According to r²SCAN, tetragonal SrMgAu in #129 has an electrons per atom (filled shells, Au 5d) of 9.9 and a band centre from the Fermi level (filled shells, Au 5d) of -4.86 eV.
At the rev-vdW-DF2 level, rhombohedral Ag₃TiF₇ in #160 (+1% [112̄0] uniaxial strain) shows a calculated band gap of 1.5 eV.
At the r²SCAN shifted to the HSE06 gap level, CaB2O2(OH)4 in C2/c shows a refractive index at 589 nm (at 43° from c) of 1.60, a refractive index at 589 nm (at 42° from a) of 1.61 and a refractive index at 589 nm (along b) of 1.62. Measurements on it find a refractive index of 1.585 (vimsite, at 589 nm, least principal value).
At the r²SCAN level, tetragonal BaAgIn₅ in #123 shows an interband ε2 (3 eV) of 7.0 and an interband ε2 (5 eV) of 4.0.
According to r²SCAN, a neutral vacant Sr site (VSr) in orthorhombic SrMgSn in #62 (at the Sr-rich extreme) has a formation energy of 2.5 eV.
At the PBEsol+DMFT level, orthorhombic MgNb₂O₅ in #63 shows a largest lasting moment of a d shell in the paramagnet of 0.160 μB, a largest instantaneous moment of a d shell of 1.417 μB and a mass enhancement of the quasiparticles of 1.185.
At the r²SCAN level, beta-Ti₂Be₁₇ shows an elastic constant (C11) of 344 GPa, an elastic constant (C12) of 32.9 GPa, an elastic constant (C13) of 12.8 GPa, an elastic constant (C33) of 367 GPa and an elastic constant (C44) of 150 GPa.
At the PBEsol+D3 level, rhombohedral NaTlTe₂ in #166 shows a density of states within about 0.2 eV of the Fermi level of 0.450 states/eV per atom and a mean Fermi velocity of 3.723 10⁵ m/s.
According to r²SCAN+rVV10, tetragonal ordered AlSb₀.₅As₀.₅ in #122 (temp. 300 K) has a lattice thermal conductivity of 42 W/(m K), an isotopically pure lattice thermal conductivity of 42 W/(m K), a lattice thermal conductivity in 100 nm grains of 12 W/(m K), a lattice thermal diffusivity of 29 mm²/s, an isochoric heat capacity of 1.44 MJ/(m³ K) and a heat capacity weighted anharmonic linewidth percent of frequency of 0.24.
At the r²SCAN level, Li3TaO4 in I4/mmm shows an energy above hull of 60 meV/atom, a cohesive energy of 5.66 eV/atom, a density of 6.20 g/cm³ and a formation energy with spin-orbit coupling of -2.649 eV/atom.
According to r²SCAN, Y8PSe4S3 in R-3m has an interband ε2 (3 eV) of 2.3 and an interband ε2 (5 eV) of 6.5.
At the r²SCAN level, CaCo2GeN in Cmcm shows an electrons per atom (filled shells, Co 3d) of 7.8, a band centre from the Fermi level (filled shells, Co 3d) of -2.34 eV, an electrons per atom (filled shells, Ge 4s) of 1.5, a band centre from the Fermi level (filled shells, Ge 4s) of -9.49 eV, an electrons per atom (filled shells, Ge 4p) of 3.3 and a band centre from the Fermi level (filled shells, Ge 4p) of -3.54 eV.